DFT results

AlCu (#62) by DFT (r2SCAN) => net magnetic moment μ 0.00 Bohr magnetons per atom
InCuTi (#194) by DFT (r2SCAN) => net magnetic moment μ 0.00 Bohr magnetons per atom
FePdOTe(100) surface (#129), 5.8 Å film by DFT (r2SCAN) => net magnetic moment μ 0.88 Bohr magnetons per atom
Al2Ag5Mg (#71) by DFT (r2SCAN) => net magnetic moment μ 0.00 Bohr magnetons per atom
BeTiSi (#62) by DFT (r2SCAN) => net magnetic moment μ 0.00 Bohr magnetons per atom
Ta41Sb8Se8 (P4/mmm) by DFT (r2SCAN) (remark: the magnetic order is undecided) => net magnetic moment μ 0.00 Bohr magnetons per atom
Nd2Si2O7 (#227) by DFT (r2SCAN) (remark: 4f moments left out) => net magnetic moment μ 0.00 Bohr magnetons per atom
CoFe5 (#2) by DFT (PBEsol) (remark: doubtful: it relaxed to a cell whose proportions differ from the given one's by over 8%) => net magnetic moment μ 2.26 Bohr magnetons per atom
FeGe2 (#140) by HISS => net magnetic moment μ 0.72 Bohr magnetons per atom
Zr2O3 (#62) by DFT (r2SCAN) => net magnetic moment μ 0.00 Bohr magnetons per atom
Ni2La2Se5 (#36) by r²SCAN+rVV10 => net magnetic moment μ 0.00 Bohr magnetons per atom
CoY20Si11 (#38) by DFT (r2SCAN) => net magnetic moment μ 0.00 Bohr magnetons per atom
CoPbSiO4 (#9) by r²SCAN+U => net magnetic moment μ 0.00 Bohr magnetons per atom
In4LaSr (#44) by DFT (r2SCAN) => net magnetic moment μ 0.00 Bohr magnetons per atom
CoNbB3 (#63) by DFT (PBEsol) => net magnetic moment μ 0.00 Bohr magnetons per atom
Ga2Ni2Y (#129) by r²SCAN+rVV10 (remark: the magnetic order is undecided) => net magnetic moment μ 0.00 Bohr magnetons per atom
V3MnZn2O8 (#12) by r²SCAN+U => net magnetic moment μ 0.43 Bohr magnetons per atom
Mn5CrTi2B2 (#127) by DFT (r2SCAN) => net magnetic moment μ 0.62 Bohr magnetons per atom
Mg3MnRh3 (R-3m) by DFT (r2SCAN) => net magnetic moment μ 0.00 Bohr magnetons per atom
Al2CoMn5Ta4 (#12) by DFT (r2SCAN) => net magnetic moment μ 0.26 Bohr magnetons per atom
Pt4Pd3V (#12) by DFT (r2SCAN) => net magnetic moment μ 0.00 Bohr magnetons per atom
Ag3Mn(PO4)2 (P-1) by r²SCAN+U => net magnetic moment μ 0.00 Bohr magnetons per atom
TiHf2N3 (#139) by DFT (r2SCAN) => net magnetic moment μ 0.00 Bohr magnetons per atom
Ga3N2O2F11 (#2) by r²SCAN+rVV10 => net magnetic moment μ 0.00 Bohr magnetons per atom
GdO (#156) by r²SCAN+rVV10 (remark: the magnetic order is undecided) => net magnetic moment μ 1.38 Bohr magnetons per atom
MnZrGe2 (#55) by DFT (r2SCAN) => net magnetic moment μ 0.00 Bohr magnetons per atom
Ag16Ca7BSe16 (#8) by HSEsol => net magnetic moment μ 0.00 Bohr magnetons per atom
PuAgCl6 (#148) by r²SCAN+U => net magnetic moment μ 0.00 Bohr magnetons per atom
MnMoNbTa(110) surface (#216), 6.6 Å film by DFT (PBEsol) => net magnetic moment μ 0.36 Bohr magnetons per atom
PtNi2F8(001) surface (#12), 8.3 Å film by hybrid DFT (HSE06) (remark: not the ground state) => net magnetic moment μ 0.36 Bohr magnetons per atom
Sn3VS8 (#156) by rev-vdW-DF2 => net magnetic moment μ 0.08 Bohr magnetons per atom
Re3LiN6 (#193) by DFT (r2SCAN) => net magnetic moment μ 0.00 Bohr magnetons per atom